DFT (r2SCAN) gives La₆IrO₁₂ (R-3) (for T = 300 K) an intragranular κ_lat along the a axis (grain size 100 nm) of 2.6 W m-1 K-1, a grain-interior phonon thermal conductivity parallel to b at 100 nm grain size of 2.6 W m-1 K-1 and a lattice thermal conductivity along the c axis within a single 100 nm grain of 3.0 W m-1 K-1.
HSE06 with spin–orbit coupling gives ordered In₀.₅Ga₀.₅N (Pmc2₁) an undoped Seebeck coefficient at 900 K of -706 uV/K.
DFT (r2SCAN) predicts that Hf₄CB₃ (P4/mmm) has an average DOS within approximately ±0.2 eV of the Fermi level of 0.403 states/eV per atom.
r²SCAN+rVV10 predicts that a cubic ScPtSb (100)/tetragonal K₂MgH₄ (001) junction has an interface separation energy of 0.72 J/m², a d_min (film–substrate) of 1.70 Å and an interface dipole (ID) of 2.72 eV.
hybrid DFT (HSE06) gives Hg₂ReO₅ (P2₁/c) a theoretical E_gap of 3.47 eV.
r²SCAN with spin–orbit coupling predicts that orthorhombic copper(II) tantalate (Pmmm) has a magnetic polarization J (spin only) of 0.05 T.
r²SCAN+rVV10 gives K2HgI3Br (Ama2) a principal component of the electric field gradient at the bromine site of 22.0 ×10²¹ V/m², a ηQ(Br) of 0.04, an abs(CQ) for Br of 164 MHz and a highest Br NQR frequency of 82.2 MHz.
DFT (r2SCAN) predicts that Pb₂PtO₆ (Pnnm) has a κL along a at 300 K (BTE, r2SCAN) of 5.69 W m-1 K-1, a r2SCAN lattice thermal conductivity κL in the b direction at 300 K from the phonon Boltzmann equation of 14.94 W m-1 K-1, a lattice thermal conductivity κL in the c direction at 300 K from the phonon BTE with the r2SCAN functional of 8.63 W m-1 K-1, a phonon MFP at 50% of cumulative κL at 300 K from the Boltzmann transport equation with r2SCAN of 109.5 nm, a κL (avg., isotopically pure, 300 K, r2SCAN-BTE) of 9.78 W m-1 K-1 and a four-phonon contribution to the total scattering rate of heat-carrying phonons at 300 K (BTE, r2SCAN) of 10.2 %.
DFT (r2SCAN) predicts that La3Co2Ni4 (C2/m) has a bare plasma frequency ωpl of 1.86 eV, a vF,rms of 2.32 ×10⁵ m/s, a ρλ of 35.8 ×10⁻¹⁶ Ω m², a minimum plasma frequency of 1.08 eV, a max. plasma freq. of 2.23 eV and a ρ0λ along the best axis of 24.7 ×10⁻¹⁶ Ω m².
DFT (r2SCAN) predicts that SiO2 (I-42d) has a conduction band edge slope dE_c/dT at 300 K with fixed lattice parameters of -0.35 meV/K, a zero-point renormalization of the conduction band minimum at fixed lattice parameters of -245 meV and a phonon-induced CBM shift at T = 300 K in a fixed cell of -307 meV.
DFT (r2SCAN) predicts that TiNbO₄ (Cm) has a length of lattice vector a of 8.939 Å, a b-axis length of 6.703 Å, a c-axis lattice parameter of 7.315 Å and a lattice angle β of the conventional cell of 114.2 degrees.
DFT (r2SCAN) predicts that LiMgAs (F-43m) has a crystallographic density Dx of 3.00 g/cm³, a decomposition energy ΔEd (compound minus competing phases) of 325 meV per atom and an atomisation energy per atom of 2.62 eV per atom.
DFT (r2SCAN) gives a neutral vacant Cs site in caesium hexachloroosmate (Fm-3m) (relative to the pure elements, supercell of 36 atoms) an energy of formation of 4.21 eV.
DFT (r2SCAN) gives the neutral H interstitial in ordered BaMg₁.₅Zn₀.₅ (R-3m) (supercell size: 24 atoms) a largest atomic shift in the host crystal of 0.328 Å.
DFT (r2SCAN) predicts that Cu₃Au₂Zn₃ (Pmmm) has an electronic density of states N(EF) with SO coupling of 0.29 per eV per atom.
r²SCAN+rVV10 gives a cubic AlAs (100)/cubic CaS (100) junction an interface separation energy of 0.95 J/m², a d_min (film–substrate) of 2.38 Å and an interface dipole (ID) of 1.99 eV.